First-principles data

[r2SCAN shifted to the HSE06 gap] Fr3La(AsO4)2 [P-3m1]: RI (long-wavelength limit) = 1.74, electronic contribution to the dielectric constant = 3.04, refractive index at 589 nm = 1.77, birefringence Δn at long wavelengths = 0.012, Δn(589 nm) = 0.013, Abbe number (νd) = 50